Calculations on In<sub>4</sub>Ga<sub>2</sub>Sb<sub>3</sub>As<sub>3</sub> (space group P-4m2) with DFT-PBEsol yield a Voigt–Reuss–Hill shear modulus of 24.44 GPa, a VRH Young's modulus of 63.24 GPa, a C<sub>11</sub> of 85.77 GPa, a C<sub>12</sub> of 27.38 GPa, a C<sub>13</sub> of 39.72 GPa and a C<sub>33</sub> of 75.04 GPa.
With PET-OMat-S (machine-learned potential), we obtain for La<sub>6</sub>As<sub>2</sub>Se<sub>3</sub>S (space group C2) a Voigt–Reuss–Hill shear modulus of 33.92 GPa, a VRH Young's modulus of 87.13 GPa, a ν<sub>VRH</sub> of 0.284, a polycrystalline longitudinal elastic wave velocity v<sub>l</sub> of 4.292 km s⁻¹, a speed of sound (shear waves, polycrystal) of 2.356 km s⁻¹ and a Debye temperature from elastic constants of 256.4 K.
With PET-OMat-S (machine-learned potential), we obtain for Ba<sub>2</sub>SrMn<sub>2</sub>O<sub>8</sub> (space group R-3m) a Voigt–Reuss–Hill shear modulus of 27.93 GPa, a VRH Young's modulus of 73.82 GPa, a C<sub>11</sub> of 99.79 GPa, a C<sub>12</sub> of 49.09 GPa, a C<sub>13</sub> of 48.53 GPa and a C<sub>33</sub> of 133.6 GPa.
With MACE-MPA-0 (machine-learned potential), we obtain for Fe3Co2Pt (space group P-3m1) a Voigt–Reuss–Hill shear modulus of 64.78 GPa, a VRH Young's modulus of 176.4 GPa, a C<sub>11</sub> of 347.2 GPa, a C<sub>12</sub> of 159.1 GPa, a C<sub>13</sub> of 124.9 GPa and a C<sub>33</sub> of 395.9 GPa.
With PET-OMat-S (machine-learned potential), we obtain for GdScSn (space group I4/mmm) a Voigt–Reuss–Hill shear modulus of 29.79 GPa, a VRH Young's modulus of 75.41 GPa, a C<sub>11</sub> of 77.76 GPa, a C<sub>12</sub> of 42.60 GPa, a C<sub>13</sub> of 32.70 GPa and a C<sub>33</sub> of 114.2 GPa.
Calculations on Ti<sub>2</sub>VAu (space group P4/mmm) with SevenNet-0 (machine-learned potential) yield a Voigt–Reuss–Hill shear modulus of 31.72 GPa, a VRH Young's modulus of 87.70 GPa, a C<sub>11</sub> of 159.7 GPa, a C<sub>12</sub> of 105.6 GPa, a C<sub>13</sub> of 111.3 GPa and a C<sub>33</sub> of 144.2 GPa.
With PET-OMat-S (machine-learned potential), we obtain for Hg3Mg2Zn2Se7 (space group P1) a Voigt–Reuss–Hill shear modulus of 17.73 GPa, a VRH Young's modulus of 47.09 GPa, a highest zone-center phonon frequency of the computed cell of 271.4 cm^-1, an energy relative to the composition-weighted average of Hg<sub>3</sub>Zn<sub>4</sub>Se<sub>7</sub> and Hg<sub>3</sub>Mg<sub>4</sub>Se<sub>7</sub> in their R3 forms of 2.229 meV atom⁻¹, a ν<sub>VRH</sub> of 0.328 and a polycrystalline longitudinal elastic wave velocity v<sub>l</sub> of 3.468 km s⁻¹.
Calculations on La4ZnAg2Ga (space group R-3m) with SevenNet-l3i5 (machine-learned potential) yield a Voigt–Reuss–Hill shear modulus of 15.39 GPa, a VRH Young's modulus of 41.67 GPa, a C<sub>11</sub> of 71.65 GPa, a C<sub>12</sub> of 37.49 GPa, a C<sub>13</sub> of 34.00 GPa and a C<sub>33</sub> of 72.34 GPa.